With SevenNet-l3i5 (machine-learned potential), we obtain for hexagonal CoBC [#187] (remark: doubtful: it relaxed to a cell whose proportions differ from the given one's by over 8%) a unit cell volume (Z = 1) of 20.95 Å³.
With DFT-r2SCAN, we obtain for tetragonal SrHF [#129] a unit cell volume (6 atoms) of 98.64 Å³.
With DFT-r2SCAN, we obtain for monoclinic Ga7P2As3Sb2 [#8] a unit cell volume (Z = 2) of 661.0 Å³.
With DFT-PBE, we obtain for alpha-Ga2O3 [R-3c] a unit cell volume (hexagonal axes) of 301.8 Å³, a number of atoms in the cell of 30 and a volume per atom of 10.06 Å³.
With PET-OMat-S (machine-learned potential), we obtain for orthorhombic ruthenium nickel germanide (RuNiGe2) [#31] a unit cell volume (8 atoms) of 115.7 Å³.
Calculations on Rh6FeCuGa8 [I4/mmm] with MACE-MPA-0 (machine-learned potential) yield a unit cell volume of 439.9 Å³ and a number of formula units Z of 2.
Calculations on tetragonal ZnSnBi2 intermetallic [#122] with r2SCAN+rVV10 yield a unit cell volume (16 atoms) of 545.1 Å³.
Calculations on rhombohedral LaOF with rev-vdW-DF2 yield a unit cell volume (hexagonal axes) of 290.5 Å³ and a number of formula units Z of 6.
Calculations on tetragonal strontium nickel arsenide (SrNi2As2) [#139] with DFT-PBEsol yield a unit cell volume of 171.2 Å³ and a number of formula units Z of 2.
Calculations on orthorhombic lithium zirconium oxide (Li4ZrO4) [#63] with DFT-r2SCAN yield a unit cell volume of 380.5 Å³ and a number of atoms in the cell of 36.
Calculations on monoclinic Pt2Cu4Al intermetallic [#8] with MACE-MPA-0 (machine-learned potential) yield a unit cell volume (Z = 2) of 191.1 Å³ and a volume per atom of 13.65 Å³.
Calculations on CoWP [Pnma] with PET-OMAD-S (machine-learned potential) yield a unit cell volume of 142.6 Å³ and a number of atoms in the cell of 12.
With DFT-PBEsol, we obtain for cubic nickel oxide (NiO) [#225] (remark: doubtful) a unit cell volume (8 atoms) of 68.82 Å³ and a volume per atom of 8.602 Å³.
With WC, we obtain for InGaPAs [Cm] a unit cell volume of 393.1 Å³, a number of atoms in the cell of 16 and a volume per atom of 24.57 Å³.
Calculations on tetragonal Pb4MgSe2Te3 [#107] with r2SCAN+rVV10 yield a unit cell volume of 613.5 Å³ and a number of atoms in the cell of 20.
With DFT-PBEsol, we obtain for CoNiPt2 [P-1] a unit cell volume of 103.4 Å³ and a number of formula units Z of 2.